{"compound": "CoAg", "space_group": "P-3m1", "system": "(10-10) surface, 4.7 Å film", "method": "PBEsol+DMFT", "electronic heat capacity coefficient γ [mJ/(mol K²)]": 81.80}
{"compound": "orthorhombic N2 V2 W1 Zr1", "space_group": "Pmma, No. 51", "method": "PBEsol+DMFT", "electronic heat capacity coefficient γ [mJ/(mol K²)]": 7.362}
{"compound": "Ta2W2Ru", "space_group": "P-1", "method": "PBEsol+DMFT", "electronic heat capacity coefficient γ [mJ/(mol K²)]": 9.735}
{"compound": "hexagonal Co1 Ga3 Ge2 La3(10-10) slab", "space_group": "P-62m, No. 189", "system": "12.4 Å film", "method": "PBEsol+DMFT", "electronic heat capacity coefficient γ [mJ/(mol K²)]": 15.264}
{"compound": "trigonal Hf1 Nb1 Pt1 S6", "space_group": "P3m1, No. 156", "system": "+1% uniaxial strain along [11-20]", "method": "PBEsol+DMFT", "electronic heat capacity coefficient γ [mJ/(mol K²)]": 7.587}
{"compound": "monoclinic C3 Hf2 V2(001) slab", "space_group": "C2/m, No. 12", "system": "5.0 Å film", "method": "PBEsol+DMFT", "electronic heat capacity coefficient γ [mJ/(mol K²)]": 18.228}
{"compound": "tetragonal Al5 Co1 Hf1", "space_group": "P4/mmm, No. 123", "method": "PBEsol+DMFT", "electronic heat capacity coefficient γ [mJ/(mol K²)]": 6.132}
{"compound": "FePdSe4", "space_group": "P21/c", "method": "PBEsol+DMFT", "electronic heat capacity coefficient γ [mJ/(mol K²)]": 13.452}
{"compound": "VRh", "space_group": "Cmmm", "system": "+1.5% biaxial strain in the (100) plane", "method": "PBEsol+DMFT", "electronic heat capacity coefficient γ [mJ/(mol K²)]": 5.820}
{"compound": "Ti2CoPd", "space_group": "P4/mmm", "method": "PBEsol+DMFT", "electronic heat capacity coefficient γ [mJ/(mol K²)]": 17.564}
{"compound": "Co2AlGe", "space_group": "P4/mmm", "system": "on the lattice of Co2AlSi", "method": "PBEsol+DMFT", "electronic heat capacity coefficient γ [mJ/(mol K²)]": 20.896}
{"compound": "Ta2W2Mo", "space_group": "C2/m", "method": "PBEsol+DMFT", "electronic heat capacity coefficient γ [mJ/(mol K²)]": 5.530}
{"compound": "tetragonal Co3 Ni1 Ru3", "space_group": "I4mm, No. 107", "method": "PBEsol+DMFT", "electronic heat capacity coefficient γ [mJ/(mol K²)]": 42.049}
{"compound": "orthorhombic Ca1 Ga6 Ni3 Pd1", "space_group": "Amm2, No. 38", "method": "PBEsol+DMFT", "electronic heat capacity coefficient γ [mJ/(mol K²)]": 12.06}
{"compound": "CaTiPt2Ge", "space_group": "I-4m2", "method": "PBEsol+DMFT", "electronic heat capacity coefficient γ [mJ/(mol K²)]": 9.325}
{"compound": "VNiSi", "space_group": "Pnma", "system": "(010) surface, 5.3 Å film", "method": "PBEsol+DMFT", "electronic heat capacity coefficient γ [mJ/(mol K²)]": 13.650}